At the r2SCAN meta-GGA level, BaYCuS₃ (Cmcm) (at T = 300 K) shows a wavenumber below which vibrational modes carry 50% of the heat current of 55 cm-1 and a wavenumber below which vibrational modes carry 90% of the heat current of 143 cm-1. According to r2SCAN meta-GGA, AuCr₂Se₄ (Fd3̄m) (at T = 300 K) has a wavenumber below which vibrational modes carry 50% of the heat current of 26 cm-1 and a wavenumber below which vibrational modes carry 90% of the heat current of 104 cm-1. According to r2SCAN meta-GGA, Sr2MgRhO6 (I4/m) (at 300 K) has a wavenumber below which vibrational modes carry 50% of the heat current of 100 cm-1 and a wavenumber below which vibrational modes carry 90% of the heat current of 543 cm-1. According to r2SCAN meta-GGA, Ti₇NbN₈ (Fm3̄m) (at T = 300 K) has a wavenumber below which vibrational modes carry 50% of the heat current of 122 cm-1 and a wavenumber below which vibrational modes carry 90% of the heat current of 199 cm-1. According to r2SCAN meta-GGA, AlB2-type MgB₂ (P6/mmm) (at T = 300 K) has a wavenumber below which vibrational modes carry 50% of the heat current of 207 cm-1 and a wavenumber below which vibrational modes carry 90% of the heat current of 581 cm-1. At the r2SCAN meta-GGA level, CaPdTeO6 (P-31c) (at 600 K) shows a wavenumber below which vibrational modes carry 50% of the heat current of 93 cm-1 and a wavenumber below which vibrational modes carry 90% of the heat current of 185 cm-1. According to r²SCAN+U, ordered Sr₁.₅Ca₀.₅MnO₄ (P4mm) (at T = 300 K) has a wavenumber below which vibrational modes carry 50% of the heat current of 78 cm-1 and a wavenumber below which vibrational modes carry 90% of the heat current of 391 cm-1. According to r²SCAN+U, SrNiPuO₆ (C2/c) (at T = 300 K) has a wavenumber below which vibrational modes carry 50% of the heat current of 54 cm-1 and a wavenumber below which vibrational modes carry 90% of the heat current of 122 cm-1. At the r²SCAN+U level, CoAuO₂ (P6₃/mmc) (at T = 600 K) shows a wavenumber below which vibrational modes carry 50% of the heat current of 157 cm-1 and a wavenumber below which vibrational modes carry 90% of the heat current of 325 cm-1. According to r²SCAN+U, VSiO(PO4)2 (P4/ncc) (at 600 K) has a wavenumber below which vibrational modes carry 50% of the heat current of 56 cm-1 and a wavenumber below which vibrational modes carry 90% of the heat current of 528 cm-1. According to r²SCAN+rVV10, ZnMnCr₄Te₈ (F4̄3m) (at T = 600 K) has a wavenumber below which vibrational modes carry 50% of the heat current of 37 cm-1 and a wavenumber below which vibrational modes carry 90% of the heat current of 74 cm-1. According to r2SCAN meta-GGA, 6H-BaTcO₃ (P6₃/mmc) (at T = 600 K) has a wavenumber below which vibrational modes carry 50% of the heat current of 60 cm-1 and a wavenumber below which vibrational modes carry 90% of the heat current of 206 cm-1.